Computed values

r²SCAN+rVV10 run on GaAlBi2 (I-42d) finished: net moment per formula unit = 0.00 μB